Calculated properties

CrSnSeO4 (P1); r²SCAN+U+rVV10; conventional cell volume: 1043 Å³; number of formula units Z: 11